Q: What does optPBE-vdW give for ScPtNiIn (I-4m2)?
A: The unit-cell volume (8 atoms) is 135.9 Å³ and the volume per atom is 16.99 Å³.

Q: What does r2SCAN+rVV10 give for K2Ca3Br8 (C2/m)?
A: The unit-cell volume (Z = 2) is 928.7 Å³ and the volume per atom is 35.72 Å³.

Task: estimate the r2SCAN+rVV10 result for Ir$_4$Ge$_5$Te$_3$ (P1, no. 1).
Answer: unit-cell volume 235.3 Å³, number of atoms in the cell 12 and volume per atom 19.61 Å³

Q: What does DFT-PBEsol give for silver subfluoride (Ag$_2$F)?
A: The unit-cell volume (3 atoms) is 42.98 Å³.